DFT results

According to PBEsol, Ti$_{2}$Ni$_{2}$Pd [C2/m, monoclinic] has a K$_{0}$ of 177 GPa. According to r2SCAN+rVV10, Au$_{2}$(Se$_{6}$)(AsF$_{6}$)$_{2}$ [P$\bar{1}$, triclinic] has a K$_{0}$ of 29 GPa. According to r2SCAN, TaCo4Ga3 [I4/mmm] has a K$_{0}$ of 199 GPa. According to r2SCAN+U, fresnoite-type Ba$_{2}$VSi$_{2}$O$_{8}$ has a K$_{0}$ of 90 GPa. At the r2SCAN level, Hf$_{3}$MnAl$_{3}$Ge$_{2}$ [P$\bar{6}$2m, hexagonal] shows a K$_{0}$ of 131 GPa. According to r2SCAN, Ta$_{3}$Ru$_{2}$ [P4/mmm, tetragonal] has a K$_{0}$ of 251 GPa. According to r2SCAN, Zn2GaAl3 [C2/m] has a K$_{0}$ of 84 GPa. At the r2SCAN level, CaMgZnGa2 [I-4m2] shows a K$_{0}$ of 55 GPa.